{"compound": "TiPO3N", "space_group": "Ama2", "method": "the Bethe-Salpeter equation (on r2SCAN's bands)", "BSE binding energy of the lowest singlet exciton [eV]": 0.687, "energy of the first bright exciton relative to the lowest singlet exciton [meV]": 392, "total oscillator strength of the lowest bright exciton [per nm³]": 0.99, "singlet–triplet energy gap ΔE_ST [meV]": 87.9}
{"compound": "InBF4", "space_group": "I4_1/amd", "method": "the Bethe-Salpeter equation (on r2SCAN's bands)", "BSE binding energy of the lowest singlet exciton [eV]": 1.385, "energy of the first bright exciton relative to the lowest singlet exciton [meV]": 0.000, "total oscillator strength of the lowest bright exciton [per nm³]": 6.17, "oscillator strength of the first bright exciton along its strongest polarization direction [per nm³]": 18.5, "singlet–triplet energy gap ΔE_ST [meV]": 1582.0}
{"compound": "Tl2GeF6", "space_group": "Fm-3m", "system": "gap: HSE06", "method": "the Bethe-Salpeter equation (on r2SCAN's bands)", "BSE binding energy of the lowest singlet exciton [eV]": 0.962, "energy of the first bright exciton relative to the lowest singlet exciton [meV]": 0.000, "total oscillator strength of the lowest bright exciton [per nm³]": 13.03, "oscillator strength of the first bright exciton along its strongest polarization direction [per nm³]": 13.0, "singlet–triplet energy gap ΔE_ST [meV]": 934.6}
{"compound": "LiSbSi2O6", "space_group": "C2/c", "method": "the Bethe-Salpeter equation (on r2SCAN's bands)", "BSE binding energy of the lowest singlet exciton [eV]": 0.714, "energy of the first bright exciton relative to the lowest singlet exciton [meV]": 0.000, "offset above S_1 of the lowest singlet exciton that is not optically dark [meV]": 0.000, "total oscillator strength of the lowest bright exciton [per nm³]": 1.46, "oscillator strength of the first bright exciton along its strongest polarization direction [per nm³]": 4.4, "singlet–triplet energy gap ΔE_ST [meV]": 1221.0}
{"compound": "Cs2VOF5", "space_group": "I4mm", "system": "gap: HSE06", "method": "the Bethe-Salpeter equation (on r2SCAN's bands)", "BSE binding energy of the lowest singlet exciton [eV]": 3.819, "energy of the first bright exciton relative to the lowest singlet exciton [meV]": 1615, "total oscillator strength of the lowest bright exciton [per nm³]": 0.40, "oscillator strength of the first bright exciton along its strongest polarization direction [per nm³]": 0.6, "singlet–triplet energy gap ΔE_ST [meV]": 358.4}
{"compound": "Cs2TlAgF6", "space_group": "Fm-3m", "method": "the Bethe-Salpeter equation (on r2SCAN's bands)", "BSE binding energy of the lowest singlet exciton [eV]": 0.551}
{"compound": "K5BP2Cl2", "space_group": "Cmmm", "method": "the Bethe-Salpeter equation (on r2SCAN's bands)", "BSE binding energy of the lowest singlet exciton [eV]": 1.092, "energy of the first bright exciton relative to the lowest singlet exciton [meV]": 205, "offset above S_1 of the lowest singlet exciton that is not optically dark [meV]": 205, "total oscillator strength of the lowest bright exciton [per nm³]": 0.13, "oscillator strength of the first bright exciton along its strongest polarization direction [per nm³]": 0.4, "singlet–triplet energy gap ΔE_ST [meV]": 353.8}
{"compound": "Ga2SiF6", "space_group": "Fm-3m", "method": "the Bethe-Salpeter equation (on r2SCAN's bands)", "BSE binding energy of the lowest singlet exciton [eV]": 0.844, "energy of the first bright exciton relative to the lowest singlet exciton [meV]": 0.000, "total oscillator strength of the lowest bright exciton [per nm³]": 13.49, "oscillator strength of the first bright exciton along its strongest polarization direction [per nm³]": 13.5, "singlet–triplet energy gap ΔE_ST [meV]": 1541.7}